Simulation summary

formula & space group & method & Fermi level at 300 K, above the valence-band top [eV] & log10 of the free holes per cm³ at 300 K & log10 of the dissolved acceptor atoms per cm³ \\
\hline
triclinic TiSn4O10 & P-1 & py-sc-fermi, on r2SCAN's energies with HSE06's band edges & 1.04 & 2.3 & 17.5 \\